BaHg in Pm-3m | r2SCAN | PDOS(EF) of barium 5d orbitals per eV per atom of Ba 0.84 | PDOS(EF) of mercury 5d orbitals per eV per atom of Hg 0.014
Fe₅TaTi₄ in P4/mmm | r2SCAN | PDOS(EF) of titanium 3d orbitals per eV per atom of Ti 0.27 | PDOS(EF) of tantalum 5d orbitals per eV per atom of Ta 0.55 | PDOS(EF) of iron 3d orbitals per eV per atom of Fe 0.33
TaCu4Au5 in P4/mmm | r2SCAN | PDOS(EF) of tantalum 5d orbitals per eV per atom of Ta 1.03 | PDOS(EF) of copper 3d orbitals per eV per atom of Cu 0.10 | PDOS(EF) of gold 5d orbitals per eV per atom of Au 0.11
Al₈Mg₃Ba₃ in Immm | r2SCAN | PDOS(EF) of barium 5d orbitals per eV per atom of Ba 0.30 | PDOS(EF) of aluminum 3p orbitals per eV per atom of Al 0.23
VPd9Ga2 in P4/mmm | r2SCAN | PDOS(EF) of vanadium 3d orbitals per eV per atom of V 1.62 | PDOS(EF) of palladium 4d orbitals per eV per atom of Pd 0.63 | PDOS(EF) of gallium 4s orbitals per eV per atom of Ga 0.091 | PDOS(EF) of gallium 4p orbitals per eV per atom of Ga 0.098
FeHfB₄ in Pbam | r2SCAN | PDOS(EF) of hafnium 5d orbitals per eV per atom of Hf 0.23 | PDOS(EF) of iron 3d orbitals per eV per atom of Fe 0.87 | PDOS(EF) of boron 2p orbitals per eV per atom of B 0.083
Mn₂P₅O₁₅ in P2/c | r²SCAN+U | PDOS(EF) of manganese 3d orbitals per eV per atom of Mn 0.88 | PDOS(EF) of phosphorus 3p orbitals per eV per atom of P 0.006 | PDOS(EF) of oxygen 2p orbitals per eV per atom of O 0.058
ZnRhPr in Pnma | r2SCAN | PDOS(EF) of praseodymium 5d orbitals per eV per atom of Pr 0.64 | PDOS(EF) of rhodium 4d orbitals per eV per atom of Rh 0.30 | PDOS(EF) of zinc 3d orbitals per eV per atom of Zn 0.008
NbVCrFe in F-43m | r2SCAN | PDOS(EF) of niobium 4d orbitals per eV per atom of Nb 0.68 | PDOS(EF) of vanadium 3d orbitals per eV per atom of V 0.63 | PDOS(EF) of chromium 3d orbitals per eV per atom of Cr 0.58 | PDOS(EF) of iron 3d orbitals per eV per atom of Fe 0.55
Ga₂Ni₆Pr₃ in Im3̄m | r2SCAN | PDOS(EF) of praseodymium 5d orbitals per eV per atom of Pr 0.81 | PDOS(EF) of nickel 3d orbitals per eV per atom of Ni 0.44 | PDOS(EF) of gallium 4s orbitals per eV per atom of Ga 0.033 | PDOS(EF) of gallium 4p orbitals per eV per atom of Ga 0.72
AlY₂La in Amm2 | r2SCAN | PDOS(EF) of lanthanum 5d orbitals per eV per atom of La 1.10 | PDOS(EF) of lanthanum 4f orbitals per eV per atom of La 0.14 | PDOS(EF) of yttrium 4d orbitals per eV per atom of Y 1.15 | PDOS(EF) of aluminum 3p orbitals per eV per atom of Al 0.28
Ni₄CaGe₂ in P4₂/mnm | r2SCAN | PDOS(EF) of calcium 3d orbitals per eV per atom of Ca 0.28 | PDOS(EF) of nickel 3d orbitals per eV per atom of Ni 0.67 | PDOS(EF) of germanium 4s orbitals per eV per atom of Ge 0.041 | PDOS(EF) of germanium 4p orbitals per eV per atom of Ge 0.46